PW91 predicts that NiCo2Si6 (Immm, orthorhombic) has a conventional cell volume (18 atoms) of 235.9 Å³. r2SCAN meta-GGA gives ScGe3N5 (P2_1/m, monoclinic) a unit cell volume of 889.2 Å³ and a number of atoms in the cell of 72.